DFT results

Mn4Sb12Sr (Im-3, #204) / DFT (r2SCAN) / energy above hull 68 meV/atom / cohesive energy 2.86 eV/atom / states at Fermi level 0.42 per eV per atom / unenhanced Sommerfeld coefficient 16.8 mJ/(mol K²) / density 6.57 g/cm³ / formation energy with spin-orbit coupling -0.193 eV/atom